Simulation summary

r2SCAN+U+rVV10 predicts that LiMnSBr (Pmn2₁, No. 31) has a net moment of 0.00 μB/formula unit.
r2SCAN+U predicts that FeV₂O₄ (C2/c, No. 15) has a total spin moment per formula unit of 0.00 μB.
DFT-r2SCAN predicts that Y2Ti2Si3 (I213) has a net magnetic moment of 0.00 μB per formula unit.
DFT-HSE06 predicts that IrSnP (Pmn2₁, No. 31) has a net magnetic moment per formula unit of 0.00 μB.
mBEEF gives Zr₂VS₂Se₄ (P3m1, No. 156) (remark: another spin order may be lower) a magnetic moment per formula unit of 1.03 μB.
optB86b-vdW gives BiAlO₃ (Cm, No. 8) a net magnetic moment of 0.00 μB/formula unit.
r2SCAN+U gives KAgCrF₆ (P2/m, No. 10) a total magnetic moment per formula unit of 0.00 μB.
DFT-r2SCAN predicts that magnesium molybdate (P1̄, No. 2) has a magnetic moment of 0.00 μB per formula unit.
DFT-PBE gives sodium tantalum chloride (R3̄, No. 148) a net magnetic moment per formula unit of 0.00 μB.
SCAN gives Mn5Si3O12 (Ia-3d) a total spin moment of 13.0 μB per formula unit.
DFT-PBEsol predicts that Mn₂HgS₂Te (I4̄m2, No. 119) (remark: not the ground state) has a net magnetic moment of 9.72 μB/formula unit.
DFT-HSE06 predicts that Cu2In2TeS3 (C2) has a magnetic moment of 0.00 μB/formula unit.
rev-vdW-DF2 gives TlAs₄O₆F (P1, No. 1) a net magnetic moment of 0.00 μB per formula unit.
DFT-r2SCAN predicts that CoAlCrBSe₆ (R3, No. 146) (remark: the magnetic order is undecided) has a net moment per formula unit of 1.72 μB.
DFT-HSE06 predicts that Bi₄CrSi₅O₁₈ (Pm, No. 6) (remark: the magnetic order is undecided) has a magnetic moment of 2.00 μB/formula unit.
r2SCAN+U predicts that GaCrSnO₆ (P4₂nm, No. 102) has a magnetic moment of 1.00 μB per formula unit.